{"formula": "InZrS2", "sg": "P-6m2", "xc": "DFT (r2SCAN)", "remark": "the magnetic order is undecided", "total magnetic moment [μB per formula unit]": 0.57}
{"formula": "CsBaF3", "sg": "Pnma", "xc": "hybrid DFT (HSE06)", "net magnetic moment [μB per formula unit]": 0.00}
{"formula": "Ag2GaAlO4", "sg": "Pbcn", "xc": "DFT (r2SCAN)", "net magnetic moment [μB per formula unit]": 0.00}
{"formula": "shandite-type Pd3Pb2S2", "xc": "DFT (PBEsol)", "net moment per formula unit [μB]": 0.00}
{"formula": "TmNi2P2", "sg": "I4/mmm", "xc": "DFT (r2SCAN)", "remark": "4f moments left out", "net magnetic moment [μB/formula unit]": 0.00}
{"formula": "Ti2CrN3", "sg": "Immm", "xc": "PW91", "total magnetic moment per formula unit [μB]": 1.78}
{"formula": "ErV3Co3Sn6", "sg": "P6mm", "xc": "DFT (r2SCAN)", "remark": "4f moments left out; the magnetic order is undecided", "total magnetic moment [μB per formula unit]": 0.00}
{"formula": "AlMnPd6", "sg": "P4/mmm", "xc": "PBEsol+SOC", "magnetic moment per formula unit [μB]": 4.05}
{"formula": "Ag4CdGe2S7", "sg": "Cc", "xc": "DFT (r2SCAN)", "net moment per formula unit [μB]": 0.00}
{"formula": "Th2PdZn16", "sg": "R3m", "xc": "DFT (r2SCAN)", "total spin moment per formula unit [μB]": 0.00}
{"formula": "VIn15P16", "sg": "I-43m", "xc": "r2SCAN+rVV10", "remark": "the magnetic order is undecided", "magnetic moment per formula unit [μB]": 2.00}
{"formula": "Ba2Si5N8", "sg": "Pmn21", "xc": "DFT (r2SCAN)", "magnetic moment [μB/formula unit]": 0.00}
{"formula": "TlNbTeO6", "sg": "Ima2", "xc": "DFT (r2SCAN)", "total spin moment per formula unit [μB]": 0.00}
{"formula": "Li2Cd3O4", "sg": "C2/m", "xc": "DFT (r2SCAN)", "net magnetic moment [μB/formula unit]": 0.00}
{"formula": "Rb3BP2", "sg": "C2/c", "xc": "HSEsol", "total spin moment per formula unit [μB]": 0.00}
{"formula": "Sc3IrO7", "sg": "C222_1", "xc": "DFT (r2SCAN)", "net magnetic moment [μB/formula unit]": 0.00}
{"formula": "ZrSnN2", "sg": "R3m", "xc": "hybrid DFT (HSE06)", "magnetic moment [μB/formula unit]": 0.00}
{"formula": "Li2ScPuO6", "sg": "R3", "xc": "DFT (r2SCAN)", "magnetic moment per formula unit [μB]": 0.00}
{"formula": "SrGa4", "sg": "I4/mmm", "xc": "DFT (PBE)", "net moment per formula unit [μB]": 0.00}
{"formula": "Cs3KTe", "sg": "Pm-3m", "xc": "DFT (PBE)", "total magnetic moment per formula unit [μB]": 0.00}
{"formula": "Ce3InN", "sg": "Pm-3m", "xc": "DFT (r2SCAN)", "remark": "other calculations of this phase find no net moment", "net moment [μB/formula unit]": 2.96}
{"formula": "NpAm6O12", "sg": "R-3", "xc": "DFT (r2SCAN)", "magnetic moment [μB per formula unit]": 37.00}
{"formula": "KNaSb(AsF6)F4", "sg": "P1", "xc": "r2SCAN+rVV10", "total spin moment per formula unit [μB]": 0.00}
{"formula": "Mg11V5O16", "sg": "P4/mmm", "xc": "r2SCAN+U", "net moment [μB/formula unit]": 0.00}